Simulation summary

Formula; Space group; Theory; Result
NbO3W2; P4/mmm, #123; DFT (r2SCAN); "cell volume V (Z = 1) 71.40 Å³; volume per atom 11.90 Å³"
Au6CuIn4Pd5; Fmmm, #69; DFT (PBEsol); "volume of the unit cell (64 atoms) 1057 Å³; volume per atom 16.51 Å³"
Ce2GeN4; Fd-3m, #227; DFT (r2SCAN); "unit cell volume (Z = 8) 831.6 Å³; volume per atom 14.85 Å³"
cubic CaSiO3 perovskite; Pm-3m; DFT (PBEsol); unit cell volume (Z = 1) 45.52 Å³
C4Sc4Ta; R-3m, #166; DFT (r2SCAN); "unit cell volume (hexagonal axes) 383.9 Å³; number of formula units Z 3"
Cd7Sb32Sn16TaZn8; P-4, #81; r²SCAN+rVV10; "unit-cell volume 2095 Å³; number of atoms in the cell 64"
FeMg2O6Ta; R3, #146; r²SCAN+U; "unit-cell volume (hexagonal axes) 317.7 Å³; number of atoms in the cell 30; volume per atom 10.59 Å³"
ZrVSi2; Pmmm; PET-OMat-S (machine-learned potential); volume of the conventional unit cell (4 atoms) 62.47 Å³